HSE06 predicts that KBeB2N3 (#63) has a calculated band gap of 2.9 eV.